| compound | symmetry | case | expt. | method | remark | result |
|---|---|---|---|---|---|---|
| amorphous Al0.8La0.2O1.5/GaN | - | - | - | r²SCAN with hybrid band edges | a learned potential made the glass | ΔEv (barrier for holes) 1.233 eV |
| monoclinic wolframite scandium niobate | - | Sc 2p level, reference: scandium, in space group 194 | - | DFT (r2SCAN) | - | binding energy relative to the valence band maximum 398.64 eV; core-level shift 0.34 eV; initial-state term of the binding energy shift ΔEB -2.21 eV; final-state contribution to the core-level shift 2.55 eV |
| PtPd3Mn4 | P4/mmm, tetragonal | - | - | HISS | not the ground state | magnetic moment per atom 2.39 μB/atom |
| rhombohedral chromium(III) chloride | R-3, rhombohedral | - | CrCl3 (hexagonal): density 2.87 g/cm³ (298 K) | r²SCAN+U+rVV10 | - | E_above_hull 0.0 meV per atom; theoretical density 2.96 g cm⁻³ |
| LaLi2NaSb2 | P-3m1, trigonal | - | - | PET-OMat-S (machine-learned potential) | - | lowest optical phonon frequency at Γ (imaginary shown as negative) 86.14 cm⁻¹; direction-averaged lattice contribution to the thermal conductivity at room temperature 2.761 W/m-K; κph(300 K) perpendicular to the c axis 3.149 W/m-K; c-axis lattice thermal conductivity at room temperature 1.986 W/m-K; average κL at room temperature (isotopically pure) 2.784 W/m-K |
| C12H14MgN4O10 | P-1, triclinic | - | - | r²SCAN+rVV10 | - | E_above_hull 116 meV per atom; E_coh per atom 5.00 eV/atom; theoretical density 1.78 g cm⁻³ |
| MnLaSi | P4/nmm, tetragonal | - | - | DFT (r2SCAN) | - | reflectance at a wavelength of 450 nm 47 %; reflectance at a wavelength of 550 nm 49 %; reflectance at a wavelength of 633 nm 48 %; reflectance at a wavelength of 650 nm 48 % |
| scandium disilicide (ScSi2) | Cmcm, orthorhombic | - | - | DFT (r2SCAN) | metallic, and in good metals electrons carry most of the heat | κel at room temperature from the Wiedemann–Franz relation 43 W/m-K; bulk modulus divided by modulus of rigidity 1.26; longitudinal sound velocity vL 7.61 km/s; transverse acoustic velocity 4.73 km/s; average acoustic velocity 5.21 km/s; characteristic Debye temperature Θ 605 K; theoretical minimum κL 1.4 W/m-K |